HSE06 + spin-orbit coupling predicts that LaMoN3 [R3c] has a relaxation-time-normalized electrical conductivity of the undoped crystal at 900 K of 0.00014 ×10¹⁸ per Ω m s.

DFT (r2SCAN) gives CaAl$_{2}$Te$_{4}$ [P4/nbm, No. 125] ((001) biaxial strain, ε = -1%) a total energy per atom referenced to zero strain of 1.182 meV per atom and an average in-plane stress (σ$_{xx}$ + σ$_{yy}$)/2 (tensile > 0) of -0.605 GPa.

r2SCAN+D4 gives Hf$_{2}$TiTe$_{2}$ [I4/mmm, No. 139] a crystal density of 8.94 g/cm³, an energy relative to competing phases of 10 meV per atom and a density of states at the Fermi energy of 0.38 per eV per atom.

r2SCAN + spin-orbit coupling gives PbZrO3 [Amm2] a valence-band spin splitting of 16 meV, a k-linear spin-splitting coefficient of the valence band of 0.39 eV Å, a conduction band spin-splitting energy of 14 meV and a linear spin-splitting coefficient of the conduction band of 0.37 eV Å.

BEEF-vdW predicts that the (010) surface of SrZrPdTe3 [P21/m] (4.1 Å film) (remark: doubtful: it includes the strain energy of another functional's geometry) has a γ$_{surf}$ of 0.43 J/m².

r2SCAN+rVV10 with HSE06 band edges gives the cubic Sr$_{3}$SnO(110)/cubic InAs(110) contact (remark: this method failed a lab check: a barrier's change between two metals on one substrate) a Φ$_{Bn}$ of -0.59 eV and a Φ$_{Bp}$ of 0.88 eV.

rVV10 predicts that Mo2ReS4Se2 [P3m1, no. 156] has a mean atomic volume of 19.6 Å³/atom.

DFT (r2SCAN) gives Mg$_{5}$SeS$_{4}$(110) [I4/mmm, No. 139] (top layer Mg$_{5}$SeS$_{4}$, then Mg$_{5}$SeS$_{4}$, from the bulk band edges) a surface ionization energy of 5.48 eV.

DFT (r2SCAN) predicts that ScRu$_{2}$Bi [Fm$\bar{3}$m, No. 225] has a reflectance dip wavelength of 500 nm and a reflectance R(λ$_{dip}$) of 46 %.

hybrid DFT (HSE06) gives the (10-10) surface of CaPdTeO6 [P-31c] (ending in Pd (out of PdTe) over half a plane of O, half a plane of O, Te (out of PdTe) and Ca2O4, from the bulk band edges) a surface electron affinity χ of 3.44 eV.

DFT (r2SCAN) predicts that La$_{3}$Pt$_{2}$AuIn$_{3}$ [P$\bar{6}$2m, No. 189] has a single-crystal elastic constant C11 of 128 GPa, a single-crystal elastic constant C12 of 55.4 GPa, a single-crystal elastic constant C13 of 77.7 GPa, a single-crystal elastic constant C33 of 121 GPa and a single-crystal elastic constant C44 of 46.0 GPa.

hybrid DFT (HSE06) gives Ba$_{3}$NiTa$_{2}$O$_{9}$ [P$\bar{3}$m1, No. 164] a maximum magnitude of the atomic-sphere moment μ(Ni) of 1.75 μ_B.